Simulation summary

formula & symmetry & method & result \\
\hline
full-Heusler MnCo2Si & - & MACE-MPA-0 (machine-learned potential) & conventional cell volume 176.2 Å³; number of atoms in the cell 16 \\
MnNi4Ga3 & R-3m, No. 166 & PET-OMat-S (machine-learned potential) & volume of the conventional unit cell (hexagonal axes) 294.9 Å³; number of formula units Z 3 \\
Sn4SiGe3O16 & Immm & MACE-MPA-0 (machine-learned potential) & cell volume V 522.7 Å³; number of atoms in the cell 48 \\
Mg3HgTe4 & P-43m, No. 215 & r2SCAN & cell volume V 273.2 Å³; number of formula units Z 1 \\
beta-ZrSi & Cmcm, No. 63 & HISS & cell volume (Z = 4) 138.6 Å³ \\
Ho4Ir3 & R-3m, No. 166 & r2SCAN+D4 & volume of the unit cell (hexagonal axes) 453.4 Å³; number of atoms in the cell 21 \\
IrNiSi4 & R-3m, No. 166 & OFR2 & conventional cell volume (hexagonal axes) 255.1 Å³; number of formula units Z 3 \\
SiGeO4 & I-4, No. 82 & vdW-DF2 & unit cell volume 190.5 Å³; number of formula units Z 2 \\
CaBi3 & Pm-3m, No. 221 & WC & volume of the unit cell 119.2 Å³; number of atoms in the cell 4; volume per atom 29.80 Å³ \\
TaHfInC & P-3m1, No. 164 & PBEsol & cell volume (8 atoms) 129.5 Å³; volume per atom 16.18 Å³ \\
chalcopyrite LiInTe2 & - & PET-OMat-S+D3(BJ) (machine-learned potential) & unit cell volume (Z = 4) 512.3 Å³ \\
CsAsIF3 & C2/m, No. 12 & r2SCAN & volume of the unit cell (Z = 4) 640.8 Å³ \\
NbFe4Pd & F-43m & HISS & conventional cell volume 332.9 Å³; number of atoms in the cell 24 \\
zinc-blende BeSe & F-43m & PBEsol & unit cell volume (8 atoms) 134.9 Å³; volume per atom 16.87 Å³ \\
Ag2Sn3 & P-3m1, No. 164 & AM05 & unit-cell volume (5 atoms) 118.7 Å³; volume per atom 23.75 Å³ \\
ScZrSn & P4/nmm & r2SCAN & volume of the conventional unit cell (6 atoms) 142.7 Å³ \\
SnICl & P63mc, No. 186 & r2SCAN+rVV10 & volume of the unit cell 208.2 Å³; number of formula units Z 2 \\
Mn3Co2Si3 & Cmcm, No. 63 & PBE & unit cell volume (Z = 4) 361.0 Å³ \\
Ca2AgGa & Amm2, No. 38 & r2SCAN & volume of the unit cell 211.0 Å³; number of atoms in the cell 8 \\
PuVF6 & P-1 & r2SCAN+U & unit cell volume (Z = 1) 110.2 Å³ \\
SrTiO3 & Amm2, No. 38 & PBE & unit-cell volume (Z = 2) 123.4 Å³ \\
TaNbCo2 & P21/m, No. 11 & r2SCAN & unit cell volume 113.0 Å³; number of formula units Z 2 \\
LaScSi & I4/mmm, No. 139 & r2SCAN & unit cell volume (12 atoms) 308.3 Å³ \\
InAuCu2Sn8 & I4/mmm & SevenNet-l3i5 (machine-learned potential) & unit cell volume (24 atoms) 617.9 Å³; volume per atom 25.75 Å³ \\
Mg2Zn3Se5 & R3m, No. 160 & PBE & cell volume V (hexagonal axes) 746.1 Å³; number of formula units Z 3 \\
Ni2AuSn & Fm-3m, No. 225 & MACE-MPA-0 (machine-learned potential) & unit-cell volume 236.4 Å³; number of formula units Z 4; volume per atom 14.78 Å³ \\
Ba2In2O5 & Ima2 & PBE & unit-cell volume 631.4 Å³; number of formula units Z 4 \\
KLaRu2O6 & P4/mmm, No. 123 & MACE-MPA-0 (machine-learned potential) & volume of the conventional unit cell (10 atoms) 127.5 Å³ \\
GeGa3SbS7 & P3m1 & LDA & unit cell volume (12 atoms) 225.4 Å³ \\
FePt2Ni & C2/m, No. 12 & r2SCAN & unit cell volume 108.3 Å³; number of atoms in the cell 8 \\
NiTcO3 & R-3, No. 148 & r2SCAN & unit cell volume (hexagonal axes, 30 atoms) 309.0 Å³; volume per atom 10.30 Å³ \\
C10H12ClNO3S & P-1, No. 2 & r2SCAN+rVV10 & conventional cell volume (Z = 2) 561.1 Å³ \\